Simulation summary

Calculations on double perovskite Ba2MgO6W with PBE+D3 yield a unit-cell volume (Z = 4) of 534.0 Å³.

With MS-PBEl, we obtain for W3In (Pm-3n) a unit-cell volume of 132.2 Å³ and a number of formula units Z of 2.

Calculations on KO8ScW2 (C2/c, #15) with r2SCAN yield a unit-cell volume of 593.8 Å³ and a number of atoms in the cell of 48.

With rVV10, we obtain for BrO2U (Cmcm, #63) a unit-cell volume (Z = 4) of 338.4 Å³.

Calculations on Cu4PtZn2 (I4/mmm, #139) with HSE06 yield a unit-cell volume of 201.5 Å³ and a number of formula units Z of 2.

Calculations on C2Ge3Ta2Zr3 (Fmmm, #69) with r2SCAN+SOC yield a unit-cell volume (40 atoms) of 666.8 Å³ and a volume per atom of 16.67 Å³.

Calculations on MnRh2Ti (P4/mmm, #123) with PET-OMat-S (machine-learned potential) (remark: not the ground state) yield a unit-cell volume (Z = 1) of 57.57 Å³.

Calculations on Ba7Mn6O20Pb (Cm, #8) with r2SCAN yield a unit-cell volume of 947.2 Å³ and a number of atoms in the cell of 68.

Calculations on AuSn5Sb4 (I4/mmm) with r2SCAN yield a unit-cell volume of 554.4 Å³ and a number of formula units Z of 2.

With r2SCAN, we obtain for Co3RhSc2 (P63/mmc, #194) a unit-cell volume (Z = 2) of 172.3 Å³.

With WC, we obtain for zinc-blende CdSe (F-43m) a unit-cell volume of 224.9 Å³, a number of atoms in the cell of 8 and a volume per atom of 28.11 Å³.

Calculations on HfO4Zr (P-421m, #113) with PBE yield a unit-cell volume (12 atoms) of 154.2 Å³.